According to r2SCAN+D4, rhombohedral MgLaLuSiO6 (R3, no. 146) has a unit cell volume (hexagonal axes, 30 atoms) of 318.0 Å³.
According to PBEsol, cubic tricopper germanide (Pm-3m, no. 221) has a cell volume V of 48.90 Å³ and a number of formula units Z of 1.
According to PBE, cubic Fe12Ni8B6Sn3 (Fm-3m, no. 225) has a unit-cell volume (116 atoms) of 1239 Å³.
At the PET-OMat-S+D3(BJ) (machine-learned potential) level, trigonal elemental selenium shows a cell volume V of 75.89 Å³ and a number of atoms in the cell of 3.
According to r2SCAN, monoclinic InGa3Al2As6 (Cm, no. 8) has a conventional cell volume (Z = 2) of 568.7 Å³.
According to PET-OMat-S (machine-learned potential), MnFe2Ni3 (Pmmm) has a volume of the unit cell (Z = 1) of 68.35 Å³.
According to PBEsol, rhombohedral lithium gallium ditelluride (R3m, no. 160) has a volume of the conventional unit cell (hexagonal axes, Z = 3) of 349.4 Å³.
At the MACE-MPA-0+D3(BJ) (machine-learned potential) level, monoclinic Ta2As3P (Cm, no. 8) shows a unit cell volume of 206.1 Å³ and a number of formula units Z of 2.